Simulation summary

Calculations on Ac1 N4 Na2 Tc1 in Pmn2₁ with r2SCAN yield a density-of-states mass of conduction electrons of 5.1 mₑ, a CB effective density of states at 300 K of 2.9e+20 cm^-3, a ΔE to next CB of 0.00 eV, a m_h* of 3.7 mₑ, a valence-band density-of-states effective mass of 9.1 mₑ and a N_v at 300 K of 6.9e+20 cm^-3.
With r2SCAN, we obtain for Pd1 Sn2 Y1 in P4/nmm an ε″ (interband, 0.5 eV) of 64, an ε″ (interband, 0.75 eV) of 61, an ε″ (interband, 1 eV) of 59, an ε″ (interband, 1.25 eV) of 43, an ε″ (interband, 1.5 eV) of 23 and an ε″ (interband, 2 eV) of 11.
Calculations on Ge1 Pb4 Sn1 in Cm (-3% uniaxial deformation along [010]) with r2SCAN yield an average volume per atom of 36.9 Å³/atom.
With r2SCAN, we obtain for amorphous Fe75B18Ta7 (remark: a learned potential made the glass) a volumetric mass density of 8.46 g/cc.
With r²SCAN+rVV10, we obtain for InGaAs2 in P-42c a net magnetization of 0.00 Bohr magnetons per atom.
Calculations on Tb on Zn's site in RbZnBe3F9 in P-6c2 with r²SCAN with HSE06 band edges yield a no-phonon line energy for hole trapping by the defect in charge state 0 of 6.58 eV, a relaxation energy for hole capture in charge state 0 of 3.16 eV, a mean phonon energy E_ph for capture of a hole by the 0 charge state of 43 meV, a lower bound on the HR factor for hole capture at charge 0 of 74.2, a classical NMP hole-capture barrier (initial charge state 0) of 0.92 eV and a luminescence peak if a centre of charge 0 captures a hole radiatively of 3.42 eV.
Calculations on TiCoNiSi in F-43m with r2SCAN yield a maximum local spin magnetic moment μ_spin within a sphere of 1.24 μB.
With PBEsol, we obtain for Bi1 F1 O2 Pb1 in P2₁/m (-1.5% uniaxial deformation along [001]) a calculated band gap E_g of 2.14 eV.
Calculations on conduction electrons in Au1 Ba2 O6 Y1 in Fm3̄m with r²SCAN+SOC yield a thermopower at 300 K for a doping level of 1e+18 cm⁻³ of -648 μV/K, a thermopower at 300 K for a doping level of 1e+19 cm⁻³ of -449 μV/K, a thermopower at 300 K for a doping level of 1e+20 cm⁻³ of -252 μV/K and a thermopower at 300 K for a doping level of 1e+21 cm⁻³ of -81 μV/K.
With r2SCAN, we obtain for Bi2MnSe4 in C2/m an average volume per atom of 27.2 Å³/atom.
Calculations on Al1 C2 F4 Lu3 in Cm (keeping the Lu₃ScC₂F₄ lattice) with r2SCAN yield a lowest zone-centre optic mode frequency (negative when imaginary) of -206.5 1/cm, an average high-frequency dielectric constant of 4.835 and a n_∞ (orientational average) of 2.199.
Calculations on the (001) surface of Pr2Ti2O5S2 in I4/mmm (ending in S over Pr) with r2SCAN yield a change in distance of the outermost S atoms from the slab midplane on relaxation of 0.04 Å.
With r2SCAN, we obtain for Au2 F8 Zn1 in P2₁/c an incompressibility of 26 GPa.
With r²SCAN+rVV10, we obtain for K3 Pm3 S8 Zr1 in R3̄m an average volume per atom of 27.8 Å³/atom.
With r²SCAN+rVV10, we obtain for K1 P1 Pd1 S4 in I4/mcm an average volume per atom of 26.5 Å³/atom.
Calculations on Ba1 Nb3 S6 in P6₃/mcm with r2SCAN yield a Ba 5p orbital occupancy per atom of 6.0, an occupied Ba 5p band center relative to the Fermi level of -13.63 eV, a Nb 4d orbital occupancy per atom of 4.1, a S 3p orbital occupancy per atom of 4.6 and an occupied S 3p band center relative to the Fermi level of -3.57 eV.
Calculations on Cd2 Hg1 Mg1 O4 in Cmmm with WC yield a formation energy per atom of -1.40 eV per atom.
Calculations on amorphous Si₀.₈₅Ge₀.₁₅O₂ with r²SCAN+rVV10 (remark: a learned potential made the glass) yield a mass per unit volume of 2.479 g/cc, a Young's modulus (Y) of 63.405 GPa, a mean cation coordination number of 4.025, a mean bond length ⟨d⟩ of 1.640 Å and a ΔE_form of -2.774 eV per atom.
Calculations on Li3P11 in Cm with r2SCAN yield a formation energy per atom of -0.33 eV per atom.
Calculations on Ag1 Si1 Sm1 in P6̄2m with r2SCAN yield a rigidity modulus of 52.4 GPa, a Young's modulus (Y) of 132 GPa, a Poisson's ratio of 0.25, a crystal density of 7.58 g/cc, a bulk modulus B of 89.1 GPa and a universal elastic anisotropy (A_U) of 0.23.
Calculations on a film of Nb₂AlC on c-BN(110) with r2SCAN yield an areal energy density of the interface of 2.55 J m⁻².
Calculations on As1 Se5 Y6 in C2/m with r2SCAN yield an Y 4d orbital occupancy per atom of 2.2, an As 4s orbital occupancy per atom of 1.4, an occupied As 4s band center relative to the Fermi level of -11.84 eV, an As 4p orbital occupancy per atom of 3.9, an occupied As 4p band center relative to the Fermi level of -3.68 eV and a Se 4p orbital occupancy per atom of 4.6.
With PBEsol, we obtain for Nb1 Pt3 in Pm3̄m ((001) biaxial strain, ε_∥ = +1%, ε_⊥ = 0) a lowest zone-centre optic mode frequency (negative when imaginary) of 98.15 1/cm.
With PBEsol, we obtain for CaC2-II in C2/c a lowest zone-centre optic mode frequency (negative when imaginary) of 88.39 1/cm.